Simulation summary

GGA-PBEsol predicts that a neutral La vacancy (V_La) (site 2 of 2) in La2ScY in Cm (supercell of 36 atoms) has a density of states within about 0.4 eV of the Fermi level of 1.489 states/eV per atom.

HSE predicts that Ag2F7FeNi in Imma has a calculated band gap of 2.5 eV.

r²SCAN predicts that Ag2CdS4Ti in I-42m has an electron mass (in the ab plane) of 0.73 m_e and an electron mass (along c) of 4.3 m_e.

r²SCAN gives Hf13S24 in P-1 a states at Fermi level with spin-orbit coupling of 0.30 per eV per atom and a cohesive energy with spin-orbit coupling of 5.80 eV/atom.

HSE06+SOC gives holes in Sc2WO6 in P321 (remark: The holes are so heavy that they may hop rather than move in bands, which the calculation assumes) a Seebeck coefficient at 300 K (doping 1e+18 per cm³) of 756 μV/K, a Seebeck coefficient at 300 K (doping 1e+19 per cm³) of 558 μV/K, a Seebeck coefficient at 300 K (doping 1e+20 per cm³) of 360 μV/K and a Seebeck coefficient at 300 K (doping 1e+21 per cm³) of 166 μV/K.

HSE06+SOC predicts that p-type conduction in Pd3S8V2 in P-3m1 has a Seebeck coefficient at 600 K (doping 1e+18 per cm³) of 719 μV/K, a Seebeck coefficient at 600 K (doping 1e+19 per cm³) of 520 μV/K, a Seebeck coefficient at 600 K (doping 1e+20 per cm³) of 324 μV/K and a Seebeck coefficient at 600 K (doping 1e+21 per cm³) of 140 μV/K.

HSE predicts that NbSe6Ta2W in R3 has a density of states within about 0.2 eV of the Fermi level of 0.538 states/eV per atom.

GGA-PBEsol gives PtSrZn in P-6m2 a resistivity times mean free path, ρλ (in the basal plane) of 14.52 10⁻¹⁶ Ω m², a resistivity times mean free path, ρλ (along c) of 25.38 10⁻¹⁶ Ω m², a Poisson's ratio (Hill average) of 0.336, a longitudinal speed of sound in a polycrystal of 3.417 km/s, a transverse speed of sound in a polycrystal of 1.697 km/s and an elastic Debye temperature of 199.7 K.

a dielectric-dependent hybrid+SOC predicts that the interface of PbSnO3 with BiScO3, (001) orientation, at the in-plane lattice constant of BiScO3 has a hole barrier from the first layer into the second of -0.171 eV, a calculated first layer's gap of 3.043 eV and a calculated second layer's gap of 3.488 eV.

r²SCAN predicts that Ca4AgAl3 in Pmm2 has an interband ε2 (0.5 eV) of 50, an interband ε2 (0.75 eV) of 40, an interband ε2 (1 eV) of 33, an interband ε2 (1.25 eV) of 22, an interband ε2 (1.5 eV) of 17 and an interband ε2 (2 eV) of 11.

r²SCAN gives NiTiY in P4/nmm a reflectance (450 nm) of 46 %, a reflectance (550 nm) of 48 %, a reflectance (633 nm) of 48 % and a reflectance (650 nm) of 48 %.

r2SCAN-L predicts that HfV2C2 in R-3m has a volume of 12 Å³/atom.

r²SCAN predicts that ClH4Rb in Pmmn has an electron density of states mass of 0.95 m_e, an effective density of conduction states at 300 K of 2.3e+19 per cm³, a distance to the next conduction band of 0.89 eV, a hole mass of 4.0 m_e, a hole density of states mass of 5.6 m_e and an effective density of valence states at 300 K of 3.3e+20 per cm³.

r²SCAN predicts that Al5FeIr4 in P4/mmm has an electrons per atom (filled shells, Fe 3d) of 7.2, a band centre from the Fermi level (filled shells, Fe 3d) of -1.22 eV, an electrons per atom (filled shells, Ir 5d) of 8.2, a band centre from the Fermi level (filled shells, Ir 5d) of -3.76 eV, an electrons per atom (filled shells, Al 3p) of 2.2 and a band centre from the Fermi level (filled shells, Al 3p) of -4.99 eV.

r²SCAN predicts that Mn2N in P42/mnm has a unscreened plasma energy of free electrons of 2.23 eV, a least unscreened plasma energy over polarisations of 1.86 eV, a lowest plasmon of 10.25 eV, a sunlight absorbed by an opaque piece of 54 %, a daylight through a 10 nm film of 29 % and a width of hyperbolic range of 0.00 eV.

r²SCAN predicts that FeNb2W in P4/mmm has a log moment slope with log volume of 2.53 and a hydrostatic bulk modulus of 196 GPa.